Simulation summary

formula, symmetry, functional, remark, result
HfTaCo3Ga, Cmc21, r2SCAN, -, volume of the unit cell 327.8 Å³; number of formula units Z 4; volume per atom 13.66 Å³
NaAuSrSe2, P2/c, PBEsol, -, volume of the unit cell (Z = 2) 267.2 Å³; volume per atom 26.72 Å³
Zr2TiS6, "C2/m, no. 12", r2SCAN+rVV10, -, volume of the unit cell 391.0 Å³; number of formula units Z 2; volume per atom 21.72 Å³
MgTiO3, "C2/m, no. 12", rigid-ion Morse (force field), doubtful: it relaxed to a cell whose proportions differ from the given one's by over 8%, volume of the unit cell (20 atoms) 231.1 Å³
Sr3MoS6, "C2/m, no. 12", PET-MAD-S 1.6 (machine-learned potential), -, volume of the unit cell 511.2 Å³; number of atoms in the cell 20
KErS2, R-3m, MS-PBEl, not the ground state, volume of the unit cell (hexagonal axes) 315.3 Å³; number of atoms in the cell 12
GaSbSe, "Pm, no. 6", rVV10, -, volume of the unit cell (6 atoms) 181.9 Å³
MgPdF6, "R-3, no. 148", r2SCAN, -, volume of the unit cell (hexagonal axes) 286.6 Å³; number of formula units Z 3